Calculated properties

| Crystal | Case | Method | Remark | Most negative stable charge state [e] |
|---|---|---|---|---|
| monoclinic zirconium dioxide | (Y_Zr + Ti_Zr) complex | HSE | shallow levels aren't counted | -2 |